Calculated properties

RPA@PBEsol predicts that MnAlSn in I4mm (remark: doubtful: it includes the strain energy of another functional's geometry) has an E_f of -0.01 eV/atom.

MS1 predicts that Ge₂Si₇Sn₅ in #160 (remark: doubtful: it includes the strain energy of another functional's geometry) has an E_f of 0.17 eV/atom.

r²SCAN gives VMo3 in Immm an E_f of -0.10 eV/atom.

r²SCAN gives Bi₂O₆ScTl in #146 an E_f of -1.76 eV/atom.

r²SCAN predicts that orthorhombic LaScO3 in Pnma has an E_f of -3.83 eV/atom.

r²SCAN predicts that MgNiPt4Zn4 in P21/m has an E_f of -0.60 eV/atom.

r2SCAN+rVV10 predicts that Mo₃Se₇Te₃Ti₂ in #156 has an E_f of -0.68 eV/atom.

GGA-PBEsol gives BePb₃SSe₃ in #8 an E_f of -0.48 eV/atom.

LDA gives Ga₃S₂Se in #2 an E_f of -0.66 eV/atom.

r2SCAN+rVV10 gives BiCa₂Sn₂ in #65 (spin polarisation off) an E_f of -0.60 eV/atom.

r2SCAN+D4 predicts that iseite (Mn₂Mo₃O₈) has an E_f of -2.15 eV/atom.

r2SCAN+rVV10 predicts that Be₂SeTe in #33 has an E_f of -0.67 eV/atom.

r²SCAN gives B₂Zr₃ in #127 an E_f of -0.48 eV/atom.

r2SCAN+rVV10 gives S₈Sc₅Zr₂ in #139 an E_f of -2.07 eV/atom.

optB86b-vdW gives Co₅Ni in #10 (remark: doubtful: it includes the strain energy of another functional's geometry) an E_f of 0.02 eV/atom.

r²SCAN gives Ag₂Pd₃Y in #65 an E_f of -0.52 eV/atom.

r²SCAN gives Ti4CoSn in P4/mcc an E_f of -0.15 eV/atom.

HSE predicts that S₃Se₃Sn₄ in #10 (remark: doubtful: it includes the strain energy of another functional's geometry) has an E_f of -0.30 eV/atom.

r²SCAN gives Hf4In2CN in P-3m1 an E_f of -0.97 eV/atom.

SOGGA11 gives Na3BrF2 in P-3m1 an E_f of -2.11 eV/atom.

r²SCAN gives Ge₂LaPt in #71 an E_f of -0.99 eV/atom.

PET-OMat-S (machine-learned potential) predicts that CaPd₂Sn in #166 has an E_f of -0.72 eV/atom.

B3LYP gives InKS₂ in #15 an E_f of -1.14 eV/atom.

MACE-MPA-0 (machine-learned potential) predicts that Ba₃O₉Ru₂Zr in #194 has an E_f of -2.42 eV/atom.

HSE predicts that BaSr2Tc2O7 in I4/mmm has an E_f of -2.38 eV/atom.

optPBE-vdW predicts that Au₆SnTi in #12 has an E_f of -0.17 eV/atom.

r²SCAN gives Sc3Ru3Ge2P in P-62m an E_f of -0.99 eV/atom.

r2SCAN+rVV10 predicts that C5H3ClCuN2O2 in Pbcm has an E_f of -0.35 eV/atom.

r²SCAN gives BrClN₂Sr₄ in #10 an E_f of -1.59 eV/atom.

r²SCAN predicts that Ag₂GeO₄Sr in #23 has an E_f of -1.55 eV/atom.

r2SCAN+U predicts that AgAs₂MnO₇ in #14 has an E_f of -1.40 eV/atom.

rSCAN predicts that Fe₃Rh in #221 (remark: not the ground state) has an E_f of 0.00 eV/atom.